Simulation summary

face-centered cubic Pb was studied in SCAN, where its bulk modulus K equals 46 GPa. As measured, Pb (Fm-3m) has a bulk modulus of 46 GPa (fcc, 298 K).
Within r²SCAN, As2 Co1 Hf6 (space group #189) is found to have a bulk modulus K of 146 GPa.